First-principles data

BaCaO2 (Pmma) by PBEsol+D3(BJ) (remark: doubtful: it includes the strain energy of another functional's geometry) -> energy of mixing from BaO and CaO in the P63/mmc structure 179.8 meV/atom